DFT results

crystal & space group & theory & result \\
\hline
Rb2Na2Pb4Sb3As & Cm & GGA-PBEsol & unit cell volume 830.7 Å³; number of atoms in the cell 24 \\
hexagonal Zr$_{5}$Ge$_{3}$ & P6$_{3}$/mcm & GGA-PBE & unit cell volume (16 atoms) 319.8 Å³ \\
Y8GaSb3Te4 & R-3m & r²SCAN & unit cell volume (hexagonal axes) 1412 Å³; number of formula units Z 3 \\
orthorhombic In$_{2}$SeS & Pmn2$_{1}$ & HSE06+D3 & unit cell volume 457.0 Å³; number of formula units Z 4 \\
tetragonal ScNbO$_{4}$ & I4$_{1}$/a & MACE-MPA-0 (machine-learned potential) & unit cell volume (24 atoms) 273.0 Å³; volume per atom 11.37 Å³ \\
cubic In$_{2}$TiCl$_{6}$ & Fm$\bar{3}$m & GGA-PBE & unit cell volume (Z = 4) 1001 Å³; volume per atom 27.80 Å³ \\
BeAg₂SnTe₄ & I-42m & PET-OMat-S (machine-learned potential) & unit cell volume (16 atoms) 496.2 Å³ \\
tetragonal Ta$_{2}$Cu & I4/mcm & GGA-PBEsol & unit cell volume (12 atoms) 187.0 Å³; volume per atom 15.59 Å³ \\
cubic ordered Cs$_{0.25}$Rb$_{1.75}$O & P$\bar{4}$3m & GGA-PBEsol & unit cell volume (12 atoms) 308.1 Å³ \\
cubic ordered Ba$_{0.5}$Sr$_{0.5}$Zr$_{0.5}$Ti$_{0.5}$O$_{3}$ & F$\bar{4}$3m & SevenNet-l3i5+D3(BJ) (machine-learned potential) & unit cell volume (40 atoms) 543.6 Å³ \\
TiTaC2 & R-3m & SevenNet-0 (machine-learned potential) & unit cell volume (hexagonal axes, Z = 3) 128.6 Å³; volume per atom 10.72 Å³ \\
Hg2SnSe4 & I-42m & r²SCAN & unit cell volume 419.7 Å³; number of formula units Z 2; volume per atom 29.98 Å³ \\
orthorhombic CsCuCd$_{2}$Se$_{3}$ & Ama2 & r2SCAN+rVV10 & unit cell volume 783.4 Å³; number of atoms in the cell 28 \\
monoclinic TaW$_{2}$Nb & C2/m & GGA-PBEsol & unit cell volume 131.7 Å³; number of formula units Z 2 \\
monoclinic Hf$_{6}$P$_{3}$SeS$_{5}$ & Cm & r2SCAN+D3(BJ) & unit cell volume (30 atoms) 614.6 Å³ \\
monoclinic Ba$_{2}$Cu$_{2}$S$_{3}$ & C2/m & HSE & unit cell volume 320.0 Å³; number of formula units Z 2 \\
triclinic HgI$_{2}$Cl & P1 & rev-vdW-DF2 & unit cell volume 290.9 Å³; number of atoms in the cell 8; volume per atom 36.36 Å³ \\
tetragonal PbCaF$_{4}$ & I4$_{1}$/amd & MS0 & unit cell volume (24 atoms) 371.3 Å³ \\
orthorhombic SmFeAl & Amm2 & r²SCAN & unit cell volume 464.4 Å³; number of formula units Z 8; volume per atom 19.35 Å³ \\
Sc2Fe2Ge2C & C2/m & r²SCAN & unit cell volume 206.6 Å³; number of formula units Z 2 \\
orthorhombic LiAuS & Cmcm & vdW-DF3-opt2 & unit cell volume (Z = 4) 234.4 Å³ \\
NaPb2IO6 & P21/c & r2SCAN+rVV10 & unit cell volume (Z = 2) 274.8 Å³; volume per atom 13.74 Å³ \\
InS & P63mc & DFT-LDA & unit cell volume 105.7 Å³; number of formula units Z 2 \\
hexagonal BaZrSe$_{3}$ & - & PET-OMAD-S (machine-learned potential) & unit cell volume (Z = 2) 273.3 Å³; volume per atom 27.33 Å³ \\